First-principles data

YNiSi (Pnma), T = 600 K / r2SCAN meta-GGA / cubic forces at classical thermal displacements percent of harmonic: 23 / four phonon percent of heat carrying phonons scattering: 16 / tunnelling percent of conductivity: 11
BiNbF$_{10}$ (P-1) / r2SCAN+rVV10 / shear modulus: 11.9 GPa / Young's modulus: 28.8 GPa / Poisson ratio: 0.21 / density: 4.62 g/cm³ / hydrostatic bulk modulus: 15.2 GPa / universal anisotropy index: 0.58
InF$_2$ (C2/m) / r2SCAN meta-GGA / elastic constant (C46): -4.3 GPa
ZrNiBN (P4/nmm) / r2SCAN meta-GGA / quadrupole coupling size (Ni): 5.69 MHz / highest NQR line (Ni): 2.85 MHz / field gradient Vzz (B): -0.83 ×10²¹ V/m² / field gradient's asymmetry (B): 0.00 / quadrupole coupling size (B): 0.811 MHz / highest NQR line (B): 0.406 MHz
Ir(001) on BN(110) (zinc blende structure) / r2SCAN+rVV10 with HSE06 band edges / electron barrier: 3.38 eV
Mg$_4$Rh$_3$Ag (R-3m) / r2SCAN meta-GGA / permittivity at 633 nm (ε1): -8.0 / permittivity at 633 nm (ε2): 17
sodium metasilicate (Na$_2$SiO$_3$) (Cmc2$_1$) / r2SCAN meta-GGA / theoretical least direct gap: 4.93 eV
amorphous Ge22Sb15Te63 / HSE06 hybrid DFT (remark: a learned potential made the glass) / theoretical gap without tail states: 1.252 eV
NbAs (I41md), electrons / HSE06+SOC / Seebeck coefficient at 900 K (doping 1e+18 per cm³): -4 μV/K / Seebeck coefficient at 900 K (doping 1e+19 per cm³): -7 μV/K / Seebeck coefficient at 900 K (doping 1e+20 per cm³): -30 μV/K / Seebeck coefficient at 900 K (doping 1e+21 per cm³): -102 μV/K
La$_4$AuGe$_3$ (Pmm2) / r2SCAN meta-GGA / magnetic moment: 0.07 μB per atom
ordered Sr$_{0.5}$Ca$_{0.5}$Se (P6$_3$/mmc) / r2SCAN+rVV10 shifted to the HSE06 gap / refractive index at long wavelengths: 2.22 / electronic permittivity: 4.93 / refractive index at 589 nm: 2.33 / birefringence at long wavelengths: 0.050 / birefringence at 589 nm: 0.070 / Abbe number: 15
Tl2AsHSe4 (P1) / r2SCAN+rVV10 / quadrupole coupling size (H): 0.102 MHz / highest NQR line (H): 0.079 MHz
La$_2$RuGe$_2$ (C2/m) / r2SCAN meta-GGA / electrons per atom (filled shells, Ge 4s): 1.4 / band centre from the Fermi level (filled shells, Ge 4s): -8.42 eV / electrons per atom (filled shells, Ge 4p): 2.7 / band centre from the Fermi level (filled shells, Ge 4p): -2.44 eV
AuRuF$_6$ (C2/m) / r2SCAN+SOC / orbital moments (spins along b, Ru): -0.023 μB
NaLiS (P4/nmm) / r2SCAN meta-GGA / energy above hull: 0.0 meV/atom / cohesive energy: 3.27 eV/atom / density: 1.97 g/cm³
CoVTe2 (Cmce) / r2SCAN+rVV10 / states at Fermi level with spin-orbit coupling: 0.37 per eV per atom
BaCu$_2$Te$_2$ (Pnma), T = 300 K / r2SCAN+rVV10 / frequency below which heat is carried in 100 nm grains (50%): 48 cm-1 / frequency below which heat is carried in 100 nm grains (90%): 102 cm-1
BaCmSi$_4$N$_7$ (P6$_3$mc) / r2SCAN meta-GGA / largest spin moment within a sphere: 6.37 μB / best other order less best altermagnet: -0.9 meV per magnetic atom
dolomite-type MgSn(BO$_3$)$_2$, conduction-band electrons / HSE06+SOC / Seebeck coefficient at 900 K (doping 1e+18 per cm³): -606 μV/K / Seebeck coefficient at 900 K (doping 1e+19 per cm³): -408 μV/K / Seebeck coefficient at 900 K (doping 1e+20 per cm³): -219 μV/K / Seebeck coefficient at 900 K (doping 1e+21 per cm³): -79 μV/K
Mg$_2$MnHfO$_6$ (R3), T = 300 K / r2SCAN+U / lattice thermal conductivity (a): 9.5 W/(m K) / lattice thermal conductivity (b): 9.5 W/(m K) / lattice thermal conductivity (c): 9.8 W/(m K)
ScNbB3 (Cmcm), (001) surface, 6.2 Å film / HSE06 hybrid DFT / density of states within about 0.2 eV of the Fermi level: 0.371 states/eV per atom
SrAl$_2$P$_2$ (P6$_3$/mmc), substitutional lead on the aluminum site, site fraction 1/12 / MACE-MPA-0 (machine-learned potential) / substitution energy: 1.17 eV
K$_2$IrBr$_4$Cl$_2$ (C2/m) / r2SCAN+rVV10 / energy above hull: 2 meV/atom / cohesive energy: 3.22 eV/atom / density: 4.39 g/cm³ / formation energy with spin-orbit coupling: -1.232 eV/atom
Sr$_3$Al$_2$O$_5$Te (P4/mmm) / HSE06 hybrid DFT / theoretical least direct gap: 1.84 eV